Simulation summary

- α-GaBr2 (Pnna, No. 52): DFT-r2SCAN unit cell volume 781.4 Å³, number of atoms in the cell 24, volume per atom 32.56 Å³
- BaAg2SnSb2 (P-3m1): r2SCAN+rVV10 conventional cell volume 165.4 Å³, number of atoms in the cell 6
- SiC (I-4m2, No. 119): PET-OMAD-S (machine-learned potential) unit cell volume 213.6 Å³, number of formula units Z 10, volume per atom 10.68 Å³
- A15 Ta3Sb: SCAN unit cell volume 143.9 Å³, number of formula units Z 2
- ordered InP0.25As0.75 (P-4m2, No. 115): GFN1-xTB (tight binding) unit cell volume 221.5 Å³, number of atoms in the cell 8
- ScAgHfSe4 (Imma, No. 74): DFT-PBEsol unit-cell volume (28 atoms) 679.3 Å³
- AlBSb2 (P-4m2): MACE-MPA-0 (machine-learned potential) unit-cell volume (Z = 1) 95.06 Å³
- In3As2Sb (P2/m): DFT-r2SCAN volume of the unit cell (12 atoms) 298.1 Å³
- LaAg2ZnIn (Cmcm, No. 63): DFT-HSE06 unit cell volume (20 atoms) 464.2 Å³
- Sc6AlSn (P4/mmm, No. 123): DFT-PBEsol unit cell volume 171.4 Å³, number of atoms in the cell 8, volume per atom 21.43 Å³
- YScAlN3 (P3m1, No. 156): DFT-r2SCAN unit cell volume 68.40 Å³, number of atoms in the cell 6, volume per atom 11.40 Å³
- WOBr2I2 (P-1, No. 2): r2SCAN+rVV10 conventional cell volume (6 atoms) 170.8 Å³, volume per atom 28.47 Å³